DFT results

crystal & symmetry & system & theory & relative DMFT spectral weight of the magnetic ions at the poorer gap edge (taken as 0 for no gap or a gap set by a wide band) [%] \\
\hline
Al2 Te4 V1 & P3̄m1, trigonal & double counting: fixed, bands: r2scan, kelvin: 600 & r2SCAN+DMFT at 600 K with a fixed double counting & 43 \\
C6 La1 Mn3 Th2 & Amm2, orthorhombic & double counting: fixed, bands: r2scan, kelvin: 600 & r2SCAN+DMFT at 600 K with a fixed double counting & 0.00 \\
Fe1 Sc1 Si1 & Pnma, orthorhombic & double counting: fixed, kelvin: 600 & r2SCAN+DMFT at 600 K with a fixed double counting & 0.00 \\
Co2Rh3Be4 & I4/mmm & double counting: fixed, bands: pbesol, kelvin: 600 & PBEsol+DMFT at 600 K with a fixed double counting & 0.00 \\
NiPd6InTe & C2/m & double counting: fixed, bands: pbesol, kelvin: 600 & PBEsol+DMFT at 600 K with a fixed double counting & 0.00 \\
Ir1 Nb1 O6 Sr2 & C2/m, monoclinic & - & PBEsol+DMFT at 600 K & 0.00 \\
Co1 Ni2 & Pnma, orthorhombic & double counting: fixed, kelvin: 600 & PBEsol+DMFT at 600 K with a fixed double counting & 0.00 \\
Co5 Pd8 S14 & C222, orthorhombic & double counting: fixed, bands: pbesol, kelvin: 600 & PBEsol+DMFT at 600 K with a fixed double counting & 0.00 \\